First-principles data

According to r2SCAN meta-GGA, Ca9In4 (space group I4/m) has an elastic constant (C11) of 37.5 GPa, an elastic constant (C12) of 25.5 GPa, an elastic constant (C13) of 18.2 GPa, an elastic constant (C33) of 58.6 GPa and an elastic constant (C44) of 21.7 GPa.
According to r2SCAN meta-GGA, tetragonal Ta₅W₄Rh (space group P4/mmm) has an elastic constant (C11) of 387 GPa, an elastic constant (C12) of 213 GPa, an elastic constant (C13) of 178 GPa, an elastic constant (C33) of 408 GPa, an elastic constant (C44) of 66.9 GPa and an elastic constant (C66) of 75.8 GPa.
At the r2SCAN+rVV10 level, monoclinic CrMo₂Te₂Se₄ (space group Pc) shows an elastic constant (C11) of 44.3 GPa, an elastic constant (C12) of 13.6 GPa, an elastic constant (C13) of 12.2 GPa, an elastic constant (C22) of 131 GPa, an elastic constant (C23) of 56.0 GPa and an elastic constant (C33) of 133 GPa.
At the r2SCAN meta-GGA level, CoCuSb2 (space group P-3m1) shows an elastic constant (C11) of 162 GPa, an elastic constant (C12) of 79.2 GPa, an elastic constant (C13) of 73.9 GPa, an elastic constant (C33) of 170 GPa, an elastic constant (C44) of 47.0 GPa and an elastic constant (C14) of 7.9 GPa.
According to r2SCAN meta-GGA, tetragonal FePt₆Ga (space group P4/mmm) has an elastic constant (C11) of 328 GPa, an elastic constant (C12) of 204 GPa, an elastic constant (C13) of 200 GPa, an elastic constant (C33) of 330 GPa, an elastic constant (C44) of 96.2 GPa and an elastic constant (C66) of 107 GPa.
At the r2SCAN+U+rVV10 level, orthorhombic Ag₂CoF₅ (space group Pbam) shows an elastic constant (C44) of 23.0 GPa, an elastic constant (C55) of 20.1 GPa and an elastic constant (C66) of 18.3 GPa.
According to r2SCAN meta-GGA, Ag5F8 (space group C2/m) has an elastic constant (C44) of 6.5 GPa, an elastic constant (C55) of 10.3 GPa, an elastic constant (C66) of 2.9 GPa, an elastic constant (C15) of -0.2 GPa, an elastic constant (C25) of 0.7 GPa and an elastic constant (C35) of 6.7 GPa.
At the r2SCAN meta-GGA level, monoclinic LaCuAg (space group C2/m) shows an elastic constant (C46) of 5.0 GPa.